Computed values

Ra2BaWO6 (R-3)
functional: hybrid DFT (HSE06)
net magnetic moment: 0.00 μB/formula unit

Fr2Se8U3 (C2/m)
functional: r2SCAN+rVV10
net magnetic moment: 2.00 μB per formula unit

CoMnP (P-62m)
functional: rev-vdW-DF2
net moment per formula unit: 2.98 μB

CaLiP (P-6m2)
functional: DFT (r2SCAN)
net moment per formula unit: 0.00 μB